Simulation summary

Task: estimate the r²SCAN result for Cu2MnSnTeSe3 [Cm, No. 8].
Answer: cell volume (Z = 2) 400.4 Å³

Task: estimate the revTPSS result for C15 CaAl2 [Fd-3m].
Answer: cell volume (Z = 8) 507.0 Å³

Task: estimate the HSE06 result for Cu2CdGeS2Te2 [C2, No. 5].
Answer: cell volume 386.7 Å³ and number of atoms in the cell 16

Task: estimate the r²SCAN+rVV10 result for KYZrS4 [P21/m].
Answer: cell volume 386.3 Å³ and number of formula units Z 2

Q: What does r²SCAN+rVV10 give for Zr(CO3)2 [P-1]?
A: The cell volume is 110.9 Å³ and the number of formula units Z is 1.

Q: What does r²SCAN give for Mg2CdF6 [P-31m, No. 162]?
A: The cell volume is 109.7 Å³ and the number of formula units Z is 1.

Task: estimate the r²SCAN+U+rVV10 result for CrO3 [Ama2, No. 40].
Answer: cell volume (Z = 4) 219.7 Å³ and volume per atom 13.73 Å³

Q: What does optB88-vdW give for Bi2O3 [Fdd2, No. 43]?
A: The cell volume (Z = 8) is 962.5 Å³ and the volume per atom is 24.06 Å³.

Q: What does r²SCAN give for TiTa6W5 [Immm, No. 71]?
A: The cell volume is 405.6 Å³ and the number of atoms in the cell is 24.

Q: What does SevenNet-l3i5 (machine-learned potential) give for Ag3NO4 [P-43n]?
A: The cell volume (Z = 2) is 209.5 Å³.

Task: estimate the r²SCAN result for FeSi-type RhSn.
Answer: cell volume (Z = 4) 137.4 Å³

Q: What does MS-PBEl give for In2Ag12AlGa [I4/mmm, No. 139]?
A: The cell volume is 558.0 Å³ and the number of atoms in the cell is 32.